First-principles data

| crystal | space group | functional | result |
|---|---|---|---|
| Mo3As5 | C2/m | r2SCAN+rVV10 | volume of the conventional unit cell 539.8 Å³; number of formula units Z 4 |
| WSi | P4/nmm | LDA | volume of the conventional unit cell (Z = 2) 54.98 Å³ |